{"formula": "dicesium potassium hexacyanoferrate(III)", "sg": "No. 14", "xc": "r2SCAN", "splitting between the top valence band and the next same-spin band [eV]": 0.00, "energy separation between the spin-up and spin-down valence-band maxima [eV]": 0.60}
{"formula": "MnV₂Se₄", "sg": "No. 12", "xc": "r2SCAN", "splitting between the top valence band and the next same-spin band [eV]": 0.10}
{"formula": "Y₆MnSn₂S₁₄", "sg": "No. 143", "xc": "r2SCAN", "splitting between the top valence band and the next same-spin band [eV]": 0.00}
{"formula": "LiCrPO₄", "sg": "No. 11", "xc": "r2SCAN+U", "splitting between the top valence band and the next same-spin band [eV]": 0.00}
{"formula": "NaIn₂UBr₆", "sg": "No. 146", "xc": "r2SCAN+U", "splitting between the top valence band and the next same-spin band [eV]": 0.01, "energy separation between the spin-up and spin-down valence-band maxima [eV]": 1.47}
{"formula": "MgZnNiF₆", "sg": "No. 163", "xc": "r2SCAN+U", "splitting between the top valence band and the next same-spin band [eV]": 0.00}
{"formula": "Re₂SCl₁₂", "sg": "No. 11", "xc": "r2SCAN+rVV10", "splitting between the top valence band and the next same-spin band [eV]": 0.00}
{"formula": "Rb₃MoO₄", "sg": "No. 31", "xc": "r2SCAN+U+rVV10", "splitting between the top valence band and the next same-spin band [eV]": 0.00}